Calculated properties

| Crystal | Space group | Functional | Remark | Result |
|---|---|---|---|---|
| V₈FeNi₇Cu₈ | Pm | DFT-r2SCAN | - | volume of the conventional unit cell (Z = 1) 278.6 Å³; volume per atom 11.61 Å³ |
| AgZr₂Al | P4/mmm | BEEF-vdW | - | volume of the conventional unit cell 78.96 Å³; number of atoms in the cell 4 |
| ZrCuAl | Imma | DFT-r2SCAN | - | volume of the conventional unit cell (Z = 4) 194.9 Å³ |
| Sr₂ZrTiO₆ | Amm2 | r²SCAN+rVV10 | - | volume of the conventional unit cell 263.7 Å³; number of formula units Z 2 |
| Ba₂ScBiO₆ | Fm3̄m | WC | - | volume of the conventional unit cell 583.3 Å³; number of formula units Z 4; volume per atom 14.58 Å³ |
| TeSO₆ | R3̄ | DFT-PBEsol | - | volume of the conventional unit cell (hexagonal axes, Z = 3) 230.1 Å³; volume per atom 9.589 Å³ |
| rock salt cadmium monosulfide | Fm3̄m | PBE+D3 | - | volume of the conventional unit cell 161.8 Å³; number of formula units Z 4 |
| LiBSe2 | I-42d | r²SCAN+D3(BJ) | - | volume of the conventional unit cell 278.8 Å³; number of atoms in the cell 16; volume per atom 17.42 Å³ |
| Gd2AuSb4 | P-4m2 | DFT-PBEsol | - | volume of the conventional unit cell (7 atoms) 181.0 Å³ |
| vanadium metal | P6₃/mmc | DFT-r2SCAN | - | volume of the conventional unit cell (12 atoms) 162.8 Å³ |
| antifluorite K2O | Fm-3m | vdW-DF3-opt2 | - | volume of the conventional unit cell (12 atoms) 256.3 Å³; volume per atom 21.36 Å³ |
| lutetium orthoniobate | I4₁/amd | PET-OMAD-S (machine-learned potential) | - | volume of the conventional unit cell (Z = 4) 338.7 Å³ |
| ammonium bromide phase IV | - | r²SCAN+rVV10 | - | volume of the conventional unit cell 63.30 Å³; number of formula units Z 1 |
| BAlPSb | Pmm2 | PET-MAD-S 1.6 (machine-learned potential) | - | volume of the conventional unit cell 76.21 Å³; number of formula units Z 1 |
| Ti₅WPt₄ | P4/mmm | MACE-MPA-0 (machine-learned potential) | - | volume of the conventional unit cell (10 atoms) 159.2 Å³ |
| face-centered cubic platinum | - | DFT-PBEsol | - | volume of the conventional unit cell 60.22 Å³; number of atoms in the cell 4 |
| Mo₄Ir₃Pt | Cmm2 | r²SCAN+SOC | - | volume of the conventional unit cell 236.9 Å³; number of formula units Z 2 |
| rock salt yttrium(III) phosphide | - | DFT-r2SCAN | - | volume of the conventional unit cell (Z = 4) 183.3 Å³; volume per atom 22.91 Å³ |
| cinnabar (mercury(II) sulfide) | - | r²SCAN+rVV10 | - | volume of the conventional unit cell (6 atoms) 142.9 Å³; volume per atom 23.82 Å³ |
| HoAu₃ | Pmmn | vdW-DF-cx | - | volume of the conventional unit cell 152.1 Å³; number of atoms in the cell 8; volume per atom 19.01 Å³ |
| CaSrTi₂O₆ | Pmm2 | rigid-ion Morse (force field) | doubtful | volume of the conventional unit cell 117.3 Å³; number of formula units Z 1 |
| PbMg2S3 | P3m1 | DFT-r2SCAN | - | volume of the conventional unit cell 156.9 Å³; number of atoms in the cell 6 |
| Ta₂Ru₂PtCo₃ | C2/m | DFT-r2SCAN | - | volume of the conventional unit cell 214.6 Å³; number of atoms in the cell 16 |
| AuTeI | P2₁/c | optB88-vdW | - | volume of the conventional unit cell 402.4 Å³; number of atoms in the cell 12; volume per atom 33.53 Å³ |
| ordered Cs₀.₅Rb₀.₅CdP | P4mm | DFT-PBEsol | - | volume of the conventional unit cell 166.9 Å³; number of atoms in the cell 6 |
| ScPdBe2 | Fm-3m | DFT-r2SCAN | - | volume of the conventional unit cell (Z = 4) 204.2 Å³ |
| ordered Ba₀.₅Sr₀.₅ZrO₃ | Fm3̄m | rigid-ion Morse (force field) | - | volume of the conventional unit cell (40 atoms) 583.4 Å³ |
| LaCuZn₂ | Cmcm | DFT-r2SCAN | - | volume of the conventional unit cell 303.5 Å³; number of atoms in the cell 16 |
| LaScOTe₂ | P4/nmm | DFT-PBEsol | - | volume of the conventional unit cell (Z = 2) 251.2 Å³ |
| Nb₂S₅ | I4/mmm | DFT (LDA) | - | volume of the conventional unit cell 463.4 Å³; number of formula units Z 2; volume per atom 33.10 Å³ |
| Cd₅Te₄S | P3m1 | r²SCAN+rVV10 | - | volume of the conventional unit cell 651.6 Å³; number of formula units Z 2 |
| K3V5O14 | P31m | DFT-r2SCAN | - | volume of the conventional unit cell (Z = 1) 327.8 Å³ |